TiHfCN in R3m; DFT (PBEsol); volume of the unit cell (hexagonal axes): 129.0 Å³; number of formula units Z: 3; volume per atom: 10.75 Å³